Calculated properties

Mo0.25W0.75Te2 on PbI2 was studied in r2SCAN+rVV10 with HSE06 band edges (remark: this method failed a lab check: barrier for holes), where its hole barrier from PbI2 into Mo0.25W0.75Te2 equals -1.96 eV. monolayer SnS stacked on monolayer BiI3 was studied in r2SCAN+rVV10 with HSE06 band edges (remark: this method failed a lab check: barrier for holes), where its hole barrier from BiI3 into SnS equals -1.67 eV. Within r2SCAN+rVV10 with HSE06 band edges, monolayer HfNI stacked on monolayer HgI2 (remark: this method failed a lab check: barrier for holes) is found to have a hole barrier from HgI2 into HfNI of -1.246 eV. Within r2SCAN+rVV10 with HSE06 band edges, monolayer In2Se3-tet stacked on monolayer HfS2 (remark: this method failed a lab check: barrier for holes) is found to have a hole barrier from HfS2 into In2Se3-tet of -1.32 eV. monolayer WTeSe stacked on monolayer WTe2 was studied in r2SCAN+rVV10 with HSE06 band edges (remark: this method failed a lab check: barrier for holes), where its hole barrier from WTe2 into WTeSe equals 0.628 eV. Within r2SCAN+rVV10 with HSE06 band edges, monolayer SnSe2 stacked on monolayer Bi2Te2S (remark: this method failed a lab check: barrier for holes) is found to have a hole barrier from Bi2Te2S into SnSe2 of 0.781 eV. Within r2SCAN+rVV10 with HSE06 band edges, HfNCl on GaS (remark: this method failed a lab check: barrier for holes) is found to have a hole barrier from GaS into HfNCl of 0.673 eV. ZrS2 on WSTe was studied in r2SCAN+rVV10 with HSE06 band edges (remark: unreliable, as it has next to no gap; this method failed a lab check: barrier for holes), where its hole barrier from WSTe into ZrS2 equals 1.77 eV. Within r2SCAN+rVV10 with HSE06 band edges, monolayer MgPSe3 stacked on monolayer GaTe (remark: this method failed a lab check: barrier for holes) is found to have a hole barrier from GaTe into MgPSe3 of 0.989 eV. monolayer HfSSe stacked on monolayer MoSeS was studied in r2SCAN+rVV10 with HSE06 band edges (remark: this method failed a lab check: barrier for holes), where its hole barrier from MoSeS into HfSSe equals -0.0985 eV.